We ran DFT-r2SCAN on Bi2TeO6 (Cmce, #64) and found that its cell volume V (36 atoms) is 483.5 Å³. When PbMn2F6 (P-31m, #162) is calculated with DFT-r2SCAN, the unit-cell volume is 139.0 Å³ and the number of atoms in the cell is 9. When Ga2InPAs2 (Imm2, #44) is calculated with PET-OMAD-S (machine-learned potential), the conventional cell volume (12 atoms) is 282.2 Å³. When Ge2HfN4 (Pm, #6) is calculated with DFT-r2SCAN, the cell volume is 192.6 Å³ and the number of formula units Z is 2.